DFT results

r2SCAN+U shifted to the HSE06 gap predicts that V7Sb3O24 (space group P1) has a calculated blueshift of the absorption onset from the bandgap of 0.06 eV, a lowest photon energy with direct absorption coefficient α_dir ≥ 10 μm⁻¹ of 3.25 eV, a direct contribution to the absorption coefficient at 589 nm of 0.00 per μm and an ideal PCE at 0.5 μm absorber thickness (direct transitions only) of 12.3 %. r2SCAN shifted to the HSE06 gap predicts that monoclinic Na5RuO5 (space group C2/m, #12) has a calculated blueshift of the absorption onset from the bandgap of 1.05 eV, a lowest photon energy with direct absorption coefficient α_dir ≥ 10 μm⁻¹ of 2.87 eV, a direct contribution to the absorption coefficient at 589 nm of 0.083 per μm and an ideal PCE at 0.5 μm absorber thickness (direct transitions only) of 8.7 %. r2SCAN shifted to the HSE06 gap predicts that monoclinic Li3Pm2TmSe6 (space group C2/m, #12) (remark: 4f levels left out) has a calculated blueshift of the absorption onset from the bandgap of 1.06 eV, a lowest photon energy with direct absorption coefficient α_dir ≥ 10 μm⁻¹ of 3.39 eV, a direct contribution to the absorption coefficient at 589 nm of 0.00 per μm and an ideal PCE at 0.5 μm absorber thickness (direct transitions only) of 1.8 %. r2SCAN shifted to the HSE06 gap gives NaNbO2 (space group P63/mmc) a calculated blueshift of the absorption onset from the bandgap of 0.14 eV, a lowest photon energy with direct absorption coefficient α_dir ≥ 10 μm⁻¹ of 2.66 eV, a direct contribution to the absorption coefficient at 589 nm of 0.00 per μm and an ideal PCE at 0.5 μm absorber thickness (direct transitions only) of 13.3 %. r2SCAN+rVV10 shifted to the HSE06 gap predicts that monoclinic Cs2AcNpSe4 (space group P2/m, #10) has a calculated blueshift of the absorption onset from the bandgap of 0.10 eV, a lowest photon energy with direct absorption coefficient α_dir ≥ 10 μm⁻¹ of 3.98 eV, a direct contribution to the absorption coefficient at 589 nm of 1.6 per μm and an ideal PCE at 0.5 μm absorber thickness (direct transitions only) of 21.7 %. r2SCAN shifted to the HSE06 gap gives orthorhombic TlAgF2 (space group Amm2, #38) a calculated blueshift of the absorption onset from the bandgap of 0.19 eV, a lowest photon energy with direct absorption coefficient α_dir ≥ 10 μm⁻¹ of 2.55 eV, a direct contribution to the absorption coefficient at 589 nm of 0.00 per μm and an ideal PCE at 0.5 μm absorber thickness (direct transitions only) of 13.0 %. r2SCAN+rVV10 shifted to the HSE06 gap gives Sr3AlAs3 (space group Cmce) a calculated blueshift of the absorption onset from the bandgap of 0.30 eV, a lowest photon energy with direct absorption coefficient α_dir ≥ 10 μm⁻¹ of 2.37 eV, a direct contribution to the absorption coefficient at 589 nm of 4.7 per μm and an ideal PCE at 0.5 μm absorber thickness (direct transitions only) of 21.3 %. r2SCAN shifted to the HSE06 gap gives NaBi2RhO6 (space group R3) a calculated blueshift of the absorption onset from the bandgap of 0.05 eV, a lowest photon energy with direct absorption coefficient α_dir ≥ 10 μm⁻¹ of 1.17 eV, a direct contribution to the absorption coefficient at 589 nm of 38 per μm and an ideal PCE at 0.5 μm absorber thickness (direct transitions only) of 31.5 %.